Simulation summary

When Ba2LaF8 (Immm) is calculated with r2SCAN, the La NQCC (absolute value) is 54.9 MHz and the frequency of the uppermost La NQR line is 11.7 MHz.
When ThCr2Si2-type LaNi2As2 is calculated with r2SCAN, the Ni NQCC (absolute value) is 5.96 MHz, the frequency of the uppermost Ni NQR line is 2.98 MHz, the zz component of the As electric-field-gradient tensor in its principal axis system is 14.5 ×10²¹ V/m², the asymmetry parameter of the electric field gradient at As is 0.00, the As NQCC (absolute value) is 109 MHz and the frequency of the uppermost As NQR line is 54.6 MHz.
When CsMnIO6 (P312) is calculated with r2SCAN, the Mn NQCC (absolute value) is 11.2 MHz, the frequency of the uppermost Mn NQR line is 3.36 MHz, the zz component of the I electric-field-gradient tensor in its principal axis system is 2.95 ×10²¹ V/m², the asymmetry parameter of the electric field gradient at I is 0.05, the I NQCC (absolute value) is 49.1 MHz and the frequency of the uppermost I NQR line is 14.7 MHz.
We ran r2SCAN+rVV10 on NaLaCdCl6 (P-31c) and found that its La NQCC (absolute value) is 24.4 MHz, its frequency of the uppermost La NQR line is 5.23 MHz, its zz component of the Cd electric-field-gradient tensor in its principal axis system is 0.31 ×10²¹ V/m², its asymmetry parameter of the electric field gradient at Cd is 0.00, its zz component of the Cl electric-field-gradient tensor in its principal axis system is 5.92 ×10²¹ V/m² and its asymmetry parameter of the electric field gradient at Cl is 0.99.
When La8Ge3Se4S (R-3m) is calculated with r2SCAN+rVV10, the S NQCC (absolute value) is 1.50 MHz and the frequency of the uppermost S NQR line is 0.749 MHz.
When CrMn2Fe5 (I4/mmm) is calculated with r2SCAN, the Mn NQCC (absolute value) is 25.9 MHz and the frequency of the uppermost Mn NQR line is 7.76 MHz.
We ran r2SCAN on CaPd2Ge (Cmcm) and found that its Pd NQCC (absolute value) is 65.5 MHz, its frequency of the uppermost Pd NQR line is 19.6 MHz, its zz component of the Ge electric-field-gradient tensor in its principal axis system is -2.11 ×10²¹ V/m², its asymmetry parameter of the electric field gradient at Ge is 0.92, its Ge NQCC (absolute value) is 10.0 MHz and its frequency of the uppermost Ge NQR line is 1.55 MHz.
We ran r2SCAN on CsAlH5As3O12 (Cc) and found that its Al NQCC (absolute value) is 2.65 MHz and its frequency of the uppermost Al NQR line is 0.721 MHz.
We ran r2SCAN on indium monoxide (I4/mmm) and found that its O NQCC (absolute value) is 0.200 MHz and its frequency of the uppermost O NQR line is 0.060 MHz.
We ran r2SCAN on BaMg4Cu (Pmma) and found that its Cu NQCC (absolute value) is 5.84 MHz and its frequency of the uppermost Cu NQR line is 3.23 MHz.
When LiFeMoO4Cl (P21/m) is calculated with r2SCAN+U, the Cl NQCC (absolute value) is 16.8 MHz and the frequency of the uppermost Cl NQR line is 8.47 MHz.
When Cs4HI2Br (P2/m) is calculated with r2SCAN+rVV10, the Br NQCC (absolute value) is 10.1 MHz and the frequency of the uppermost Br NQR line is 5.26 MHz.
We ran r2SCAN on Cr2MnAl (Immm) and found that its Mn NQCC (absolute value) is 17.1 MHz, its frequency of the uppermost Mn NQR line is 4.91 MHz, its zz component of the Al electric-field-gradient tensor in its principal axis system is 0.82 ×10²¹ V/m², its asymmetry parameter of the electric field gradient at Al is 0.40, its Al NQCC (absolute value) is 2.92 MHz and its frequency of the uppermost Al NQR line is 0.851 MHz.
When MnGa2TeO8 (Cmmm) is calculated with r2SCAN+U, the Ga NQCC (absolute value) is 29.9 MHz, the frequency of the uppermost Ga NQR line is 15.2 MHz, the zz component of the Te electric-field-gradient tensor in its principal axis system is 4.34 ×10²¹ V/m² and the asymmetry parameter of the electric field gradient at Te is 0.29.
We ran r2SCAN+U on Ca2MoO4F (C2/m) and found that its Mo NQCC (absolute value) is 7.25 MHz, its frequency of the uppermost Mo NQR line is 2.08 MHz, its zz component of the F electric-field-gradient tensor in its principal axis system is -5.65 ×10²¹ V/m² and its asymmetry parameter of the electric field gradient at F is 0.03.
When La3NiIr2Sn3 (P-62m) is calculated with r2SCAN, the Ni NQCC (absolute value) is 14.0 MHz, the frequency of the uppermost Ni NQR line is 7.02 MHz, the zz component of the Sn electric-field-gradient tensor in its principal axis system is 9.39 ×10²¹ V/m² and the asymmetry parameter of the electric field gradient at Sn is 0.32.
When CaPdAgZn (R3m) is calculated with r2SCAN, the Pd NQCC (absolute value) is 112 MHz, the frequency of the uppermost Pd NQR line is 33.7 MHz, the zz component of the Ag electric-field-gradient tensor in its principal axis system is 9.78 ×10²¹ V/m², the asymmetry parameter of the electric field gradient at Ag is 0.00, the zz component of the Zn electric-field-gradient tensor in its principal axis system is 7.05 ×10²¹ V/m² and the asymmetry parameter of the electric field gradient at Zn is 0.00.